compound; space group; functional; result
CaSrF2; No. 166; vdW-DF3-opt1; "unit cell volume (hexagonal axes) 259.4 Å³; number of atoms in the cell 12"
CuTa2O6; No. 71; r2SCAN+U; unit cell volume (Z = 4) 426.2 Å³